rev-vdW-DF2 run on hexagonal MoS₄W (#187) finished: unit cell volume = 107.7 Å³, number of formula units Z = 1, volume per atom = 17.95 Å³
DFT (PBEsol) run on CsHg2 (Imma) finished: unit cell volume (12 atoms) = 424.0 Å³
DFT-LDA run on cubic Cl₆SnTl₂ (#225) finished: unit cell volume = 879.8 Å³, number of atoms in the cell = 36
r2SCAN meta-GGA run on tetragonal AuCo₄Sc₅ (#123) finished: unit cell volume (Z = 1) = 163.2 Å³, volume per atom = 16.32 Å³
r2SCAN meta-GGA run on orthorhombic Cs₂PtSn (#63) finished: unit cell volume = 710.9 Å³, number of formula units Z = 4
MACE-MPA-0 (machine-learned potential) run on rhombohedral Al₄C₅HfZr (#160) finished: unit cell volume (hexagonal axes) = 398.6 Å³, number of formula units Z = 3, volume per atom = 12.08 Å³
SOGGA run on tetragonal AgEuFSe (#129) finished: unit cell volume = 147.5 Å³, number of atoms in the cell = 8
r2SCAN meta-GGA run on In2GaAlSb3P (P1) finished: unit cell volume (8 atoms) = 235.4 Å³
r2SCAN+rVV10 run on monoclinic InO₄Ta (#12) finished: unit cell volume (Z = 4) = 339.5 Å³
EAM (force field) run on Pt3Ag (I4/mmm) finished: unit cell volume (8 atoms) = 120.4 Å³
DFT (PBEsol) run on hexagonal N₃PSc₂Ti₂ (#194) finished: unit cell volume (16 atoms) = 183.0 Å³
r2SCAN meta-GGA run on cubic AlCoHfPd (#216) finished: unit cell volume (Z = 4) = 243.7 Å³, volume per atom = 15.23 Å³
rSCAN run on calcite CaCO3 (R-3c) finished: unit cell volume (hexagonal axes, Z = 6) = 365.5 Å³, volume per atom = 12.18 Å³
PET-OMat-S+D3(BJ) (machine-learned potential) run on Cs4Ca4AsPSb2 (Fmm2) finished: unit cell volume = 1839 Å³, number of atoms in the cell = 48, volume per atom = 38.32 Å³
MACE-MPA-0 (machine-learned potential) run on TaNbAl6 (C2/m) finished: unit cell volume = 245.5 Å³, number of atoms in the cell = 16
r2SCAN+rVV10 run on rhombohedral Pd₂Se₃ (#166) finished: unit cell volume (hexagonal axes) = 284.2 Å³, number of atoms in the cell = 15